wurtzite CdSe [P63mc, hexagonal] by TPSS -> unit cell volume (4 atoms) 119.0 Å³, volume per atom 29.75 Å³